Calculated properties

compound	space group	method	result
CrHfTiO$_{6}$	P4$_{2}$nm	r2SCAN+U	principal EFG component V$_{zz}$ at the Cr site -8.54 ×10²¹ V/m²; η of the EFG at Cr 0.26; Cr quadrupolar coupling constant C$_{Q}$ (absolute value) 31.0 MHz; highest Cr NQR frequency 15.7 MHz; principal EFG component V$_{zz}$ at the Hf site 17.5 ×10²¹ V/m²; η of the EFG at Hf 0.04
clinoatacamite (Cu$_{2}$(OH)$_{3}$Cl)	-	r2SCAN+U	principal EFG component V$_{zz}$ at the Cl site 2.55 ×10²¹ V/m²; η of the EFG at Cl 0.54; Cl quadrupolar coupling constant C$_{Q}$ (absolute value) 5.04 MHz; highest Cl NQR frequency 2.64 MHz
Ba$_{2}$Pd$_{6}$GaSi	C2/m	r2SCAN meta-GGA	principal EFG component V$_{zz}$ at the Ba site -3.11 ×10²¹ V/m²; η of the EFG at Ba 0.72; Ba quadrupolar coupling constant C$_{Q}$ (absolute value) 17.7 MHz; highest Ba NQR frequency 9.60 MHz; principal EFG component V$_{zz}$ at the Ga site -13.8 ×10²¹ V/m²; η of the EFG at Ga 0.27
Na$_{2}$CaTiO$_{4}$	I$\bar{4}$2m	r2SCAN meta-GGA	principal EFG component V$_{zz}$ at the Na site -0.83 ×10²¹ V/m²; η of the EFG at Na 0.00; Na quadrupolar coupling constant C$_{Q}$ (absolute value) 2.08 MHz; highest Na NQR frequency 1.04 MHz; principal EFG component V$_{zz}$ at the Ca site 4.92 ×10²¹ V/m²; η of the EFG at Ca 0.00
C$_{9}$H$_{20}$Br$_{5}$N	I$\bar{4}$	r2SCAN+rVV10	principal EFG component V$_{zz}$ at the N site -0.049 ×10²¹ V/m²; η of the EFG at N 0.00; N quadrupolar coupling constant C$_{Q}$ (absolute value) 0.024 MHz; highest N NQR frequency 0.018 MHz
Ag$_{2}$TcBr$_{6}$	R$\bar{3}$	r2SCAN+rVV10	principal EFG component V$_{zz}$ at the Br site 26.4 ×10²¹ V/m²; η of the EFG at Br 0.31; Br quadrupolar coupling constant C$_{Q}$ (absolute value) 197 MHz; highest Br NQR frequency 100 MHz
Sr$_{4}$BiAsN	Cmcm	r2SCAN+rVV10	principal EFG component V$_{zz}$ at the Bi site -2.41 ×10²¹ V/m²; η of the EFG at Bi 0.38; Bi quadrupolar coupling constant C$_{Q}$ (absolute value) 24.6 MHz; highest Bi NQR frequency 4.05 MHz; principal EFG component V$_{zz}$ at the As site -2.12 ×10²¹ V/m²; η of the EFG at As 0.24
Sr$_{2}$AgAl$_{7}$	P$\bar{4}$m2	r2SCAN meta-GGA	principal EFG component V$_{zz}$ at the Sr site 1.65 ×10²¹ V/m²; η of the EFG at Sr 0.81; Sr quadrupolar coupling constant C$_{Q}$ (absolute value) 12.2 MHz; highest Sr NQR frequency 1.92 MHz; principal EFG component V$_{zz}$ at the Ag site -4.19 ×10²¹ V/m²; η of the EFG at Ag 0.00
SrPdAs	I4$_{1}$md	r2SCAN meta-GGA	principal EFG component V$_{zz}$ at the Sr site -1.09 ×10²¹ V/m²; η of the EFG at Sr 0.01; Sr quadrupolar coupling constant C$_{Q}$ (absolute value) 8.02 MHz; highest Sr NQR frequency 1.34 MHz; principal EFG component V$_{zz}$ at the As site -5.46 ×10²¹ V/m²; η of the EFG at As 0.43
Ag$_{4}$Zn$_{2}$Ga	Cmmm	r2SCAN meta-GGA	principal EFG component V$_{zz}$ at the Zn site 0.29 ×10²¹ V/m²; η of the EFG at Zn 0.75; Zn quadrupolar coupling constant C$_{Q}$ (absolute value) 0.845 MHz; highest Zn NQR frequency 0.233 MHz; principal EFG component V$_{zz}$ at the Ga site 3.16 ×10²¹ V/m²; η of the EFG at Ga 0.43
Cu$_{2}$AgAu$_{2}$Al$_{2}$	C2/m	r2SCAN meta-GGA	principal EFG component V$_{zz}$ at the Cu site -1.75 ×10²¹ V/m²; η of the EFG at Cu 0.13; Cu quadrupolar coupling constant C$_{Q}$ (absolute value) 9.33 MHz; highest Cu NQR frequency 4.68 MHz; principal EFG component V$_{zz}$ at the Ag site -5.40 ×10²¹ V/m²
C$_{11}$H$_{16}$Cl$_{2}$N$_{2}$OPd	C2	r2SCAN+rVV10	principal EFG component V$_{zz}$ at the O site -18.9 ×10²¹ V/m²; η of the EFG at O 0.88; O quadrupolar coupling constant C$_{Q}$ (absolute value) 11.7 MHz; highest O NQR frequency 3.16 MHz
La$_{8}$As$_{3}$TeSe$_{4}$	R$\bar{3}$m	r2SCAN+rVV10	principal EFG component V$_{zz}$ at the As site -0.90 ×10²¹ V/m²; η of the EFG at As 0.34; As quadrupolar coupling constant C$_{Q}$ (absolute value) 6.80 MHz; highest As NQR frequency 3.46 MHz; principal EFG component V$_{zz}$ at the Te site 1.69 ×10²¹ V/m²; η of the EFG at Te 0.00
Pt$_{2}$Cu$_{3}$Ga	Pmm2	r2SCAN meta-GGA	principal EFG component V$_{zz}$ at the Ga site 7.81 ×10²¹ V/m²; η of the EFG at Ga 0.09; Ga quadrupolar coupling constant C$_{Q}$ (absolute value) 32.3 MHz; highest Ga NQR frequency 16.2 MHz
SrPdCuSbAs	P4/nmm	r2SCAN meta-GGA	principal EFG component V$_{zz}$ at the Sr site 1.33 ×10²¹ V/m²; η of the EFG at Sr 0.00; Sr quadrupolar coupling constant C$_{Q}$ (absolute value) 9.84 MHz; highest Sr NQR frequency 1.64 MHz; principal EFG component V$_{zz}$ at the Cu site -0.55 ×10²¹ V/m²; η of the EFG at Cu 0.00
Mg$_{3}$Ag$_{12}$Al	P4/mmm	r2SCAN meta-GGA	principal EFG component V$_{zz}$ at the Al site -0.31 ×10²¹ V/m²; η of the EFG at Al 0.00; Al quadrupolar coupling constant C$_{Q}$ (absolute value) 1.09 MHz; highest Al NQR frequency 0.327 MHz
Mn2Pd5In	Pbam	r2SCAN meta-GGA	principal EFG component V$_{zz}$ at the Mn site -0.95 ×10²¹ V/m²; η of the EFG at Mn 0.63; Mn quadrupolar coupling constant C$_{Q}$ (absolute value) 7.61 MHz; highest Mn NQR frequency 2.14 MHz; principal EFG component V$_{zz}$ at the In site 4.69 ×10²¹ V/m²; η of the EFG at In 0.97
Na6TiCl8	R-3m	r2SCAN+U	principal EFG component V$_{zz}$ at the Ti site 4.68 ×10²¹ V/m²; η of the EFG at Ti 0.00; Ti quadrupolar coupling constant C$_{Q}$ (absolute value) 28.0 MHz; highest Ti NQR frequency 5.99 MHz
Ba$_{2}$CuGaS$_{4}$	P2$_{1}$/m	r2SCAN meta-GGA	principal EFG component V$_{zz}$ at the Cu site -3.40 ×10²¹ V/m²; η of the EFG at Cu 0.11; Cu quadrupolar coupling constant C$_{Q}$ (absolute value) 18.1 MHz; highest Cu NQR frequency 9.06 MHz; principal EFG component V$_{zz}$ at the Ga site -0.119 ×10²¹ V/m²; η of the EFG at Ga 0.75
Ce$_{2}$(CN$_{2}$)NCl	Cmmm	r2SCAN meta-GGA	principal EFG component V$_{zz}$ at the C site -4.00 ×10²¹ V/m²; η of the EFG at C 0.05; principal EFG component V$_{zz}$ at the Cl site 1.32 ×10²¹ V/m²; η of the EFG at Cl 0.15; Cl quadrupolar coupling constant C$_{Q}$ (absolute value) 2.62 MHz; highest Cl NQR frequency 1.31 MHz
Ba$_{2}$CaSn$_{6}$	P$\bar{3}$m1	r2SCAN meta-GGA	principal EFG component V$_{zz}$ at the Ba site -3.54 ×10²¹ V/m²; η of the EFG at Ba 0.00; Ba quadrupolar coupling constant C$_{Q}$ (absolute value) 20.2 MHz; highest Ba NQR frequency 10.1 MHz; principal EFG component V$_{zz}$ at the Ca site -1.56 ×10²¹ V/m²; η of the EFG at Ca 0.00
CeEuNi$_{2}$Sn$_{4}$	Amm2	r2SCAN meta-GGA	principal EFG component V$_{zz}$ at the Eu site 5.23 ×10²¹ V/m²; η of the EFG at Eu 0.29; Eu quadrupolar coupling constant C$_{Q}$ (absolute value) 114 MHz; highest Eu NQR frequency 33.7 MHz
Sr$_{3}$SbBO$_{3}$	P6$_{3}$/mmc	r2SCAN meta-GGA	principal EFG component V$_{zz}$ at the Sb site -1.56 ×10²¹ V/m²; η of the EFG at Sb 0.00; Sb quadrupolar coupling constant C$_{Q}$ (absolute value) 20.4 MHz; highest Sb NQR frequency 6.13 MHz; principal EFG component V$_{zz}$ at the B site 2.75 ×10²¹ V/m²; η of the EFG at B 0.00
RhGeO$_{4}$	Cmmm	r2SCAN meta-GGA	principal EFG component V$_{zz}$ at the Rh site 9.15 ×10²¹ V/m²; η of the EFG at Rh 0.76; principal EFG component V$_{zz}$ at the Ge site 3.04 ×10²¹ V/m²; η of the EFG at Ge 0.78; Ge quadrupolar coupling constant C$_{Q}$ (absolute value) 14.4 MHz; highest Ge NQR frequency 2.28 MHz